First-principles data

Q: What does r²SCAN+rVV10 give for a dilute Sr dopant in chalcopyrite CdSnAs2 (remark: it replaces Cd; with a chemical potential of -0.52 eV for the replaced atom)?
A: The solution energy relative to the elemental solute is -1.46 eV.

Q: What does r²SCAN+rVV10 with HSE06 band edges give for antisite Na on the Ga sublattice in K6Na3GaSb4 [P63/mmc, no. 194]?
A: The emission linewidth at 300 K for electron capture by the 0 charge state is 0.25 eV.

Task: estimate the r²SCAN result for Zr2PdPt3Si4 [P-4m2, no. 115].
Answer: distance between the nearest platinum and silicon atoms 2.33 Å, distance between the nearest palladium and silicon atoms 2.42 Å and distance between the nearest zirconium and silicon atoms 3.12 Å

Q: What does r²SCAN give for SrRh6Sn3Si [P-6m2, no. 187]?
A: The silicon 3p occupation number per atom is 2.6 and the normalized first moment of the occupied Si 3p projected density of states about E_F is -4.36 eV.

Task: estimate the r²SCAN result for Pd5AgAl6 [P2/m, no. 10].
Answer: volume 14.5 Å^3/atom

Q: What does r²SCAN give for SrMgRh [Pnma]?
A: The shear modulus is 26.3 GPa, the E-modulus is 67.3 GPa, the Poisson's ratio (μ) is 0.28, the theoretical density is 5.10 g/cm^3, the bulk modulus B is 51.3 GPa and the A_U is 0.53.

Q: What does r²SCAN give for BiMg2IrO8 [Cmmm, no. 65] (at T = 300 K)?
A: The κ_lat is 13 W/(m·K), the lattice thermal conductivity κ_l in the absence of isotopic disorder is 13 W/(m·K), the lattice thermal conductivity at a grain size of 100 nm is 7.5 W/(m·K), the phonon thermal diffusivity D_ph is 4.8 mm²/s, the constant-volume heat capacity is 2.67 MJ/(m³ K) and the heat-capacity-weighted anharmonic phonon linewidth as a percentage of frequency is 1.5.

Q: What does r²SCAN give for BaZn2Si2O7 [Cmcm, no. 63]?
A: The c-axis hole effective mass is 1.5 m₀, the hole effective mass along b is 5.7 m₀ and the hole effective mass along the a axis is 6.2 m₀.

Q: What does PBEsol+DMFT give for a substitutional Sb impurity at the Si site in Fe2Si [P-3m1, no. 164] (x_Sb = 16.7%)?
A: The largest long-lived d-shell local moment in the paramagnetic state is 2.323 Bohr magnetons and the largest instantaneous d-shell magnetic moment is 2.583 Bohr magnetons.

Task: estimate the MACE-MPA-0+D3(BJ) (machine-learned potential) result for C6H11NO2 [Pna21, no. 33] (at 8 GPa).
Answer: volume 6.8 Å^3/atom

Task: estimate the r²SCAN result for Mo3CrB4 [Imm2, no. 44].
Answer: volume 9.9 Å^3/atom

Q: What does SevenNet-0+D3(BJ) (machine-learned potential) give for SrLa2Se2F4 [I4/mmm, no. 139]?
A: The minimum optical phonon frequency ω_min at the Γ point (imaginary modes negative) is 48.77 1/cm.